Computed values

ThAgAsO in R-3m by r²SCAN -> ΔE for the lowest-energy site swap of two unlike atoms 3.14 eV
Y2HgTe in Cmcm by r2SCAN+rVV10 -> ΔE for the lowest-energy site swap of two unlike atoms 0.89 eV
Ag2InAlSe4 in I-4 by r²SCAN -> ΔE for the lowest-energy site swap of two unlike atoms 0.08 eV